Calculated properties

Calculations on ordered LaIn0.5Al0.5 (Imm2, No. 44) with r2SCAN yield a states at the Fermi level per eV per atom of its element (La 5d) of 0.47, a states at the Fermi level per eV per atom of its element (La 4f) of 0.067, a states at the Fermi level per eV per atom of its element (In 5s) of 0.025, a states at the Fermi level per eV per atom of its element (In 5p) of 0.22 and a states at the Fermi level per eV per atom of its element (Al 3p) of 0.25.
With r2SCAN+U, we obtain for CuNb2O6 (C2, No. 5) a magnetisation of 0.12 T.
With mTASK, we obtain for BaAu2GeTe4 (I222, No. 23) a hole mass (harmonic mean over directions) of 0.553 m_e.
With GAM, we obtain for ZnPo (P63mc, No. 186) a bulk modulus of 28 GPa.